Computed values

We ran DFT-r2SCAN on LiTaO2 [P63/mmc] and found that its average linear CTE at 100 K is 3.5 10⁻⁶/K, its average linear CTE at 200 K is 8.7 10⁻⁶/K, its average linear CTE at 300 K is 11.1 10⁻⁶/K, its average linear CTE at 400 K is 12.3 10⁻⁶/K, its average linear CTE at 500 K is 12.9 10⁻⁶/K and its average linear CTE at 700 K is 13.4 10⁻⁶/K. We ran r²SCAN+rVV10 on MgLi2Br4 [#65] and found that its shear modulus G is 16 GPa and its Young's modulus (Y) is 40 GPa. We ran DFT-r2SCAN on Li4Ge3SiO10 [#1] and found that its elastic stiffness constant C11 is 117 GPa, its elastic stiffness constant C12 is 24.6 GPa, its elastic stiffness constant C13 is 39.1 GPa, its elastic stiffness constant C22 is 76.5 GPa, its elastic stiffness constant C23 is 58.7 GPa and its elastic stiffness constant C33 is 151 GPa. When Sb impurity on a mixed (Ge,Si) site at the interface between PtSi(110) and Si0.5Ge0.5(111) (1.25×10¹⁴/cm²) is calculated with DFT-r2SCAN (remark: a lone dopant may differ; an idealized interface; this method failed its lab check), the impurity energy on the Ge sublattice in the first atomic plane of Si0.5Ge0.5, referenced to the principal interfacial site is 0.00 eV, the impurity energy on the Si sublattice in the first atomic plane of Si0.5Ge0.5, referenced to the principal interfacial site is 0.09 eV and the ΔE (substituting for Si in bulk PtSi, relative to the main interface site) is 1.75 eV. When CuPd2Al [#123] is calculated with DFT (LDA), the E_f is -0.65 eV/atom. When O vacancy in amorphous MgAl2O4 is calculated with DFT-HSE06 (remark: this method missed its lab check; a learned potential made the glass), the site-to-site standard deviation of the vertical transition level (+1 → +2) relative to the valence band maximum is 0.51 eV, the site-to-site standard deviation of the vertical transition level (+1 → 0) relative to the valence band maximum is 0.27 eV, the site-to-site standard deviation of the vertical transition level (0 → +1) relative to the valence band maximum is 0.40 eV, the site-to-site standard deviation of the vertical transition level (-1 → 0) relative to the valence band maximum is 0.69 eV and the site-to-site standard deviation of the vertical transition level (-2 → -1) relative to the valence band maximum is 0.76 eV. We ran r²SCAN shifted to the HSE06 gap on ZrNd2Se5 [#62] (remark: 4f levels left out) and found that its calculated absorption onset relative to the band gap is 0.52 eV, its photon energy at which the direct absorption coefficient reaches 10 μm⁻¹ is 2.51 eV, its α at 589 nm (direct transitions only) is 2.2 per μm and its ideal solar cell efficiency for a 0.5 μm thick absorber with direct absorption only is 18.7 %. When CoPaLi2H8 [#10] is calculated with DFT-r2SCAN, the unscreened intraband plasma energy is 1.58 eV, the unscreened plasma energy (minimum over polarisation directions) is 1.16 eV, the lowest plasmon frequency is 17.05 eV, the αs (opaque sample) is 76 %, the daylight transmittance of a 10 nm film is 86 % and the hyperbolic bandwidth is 0.00 eV.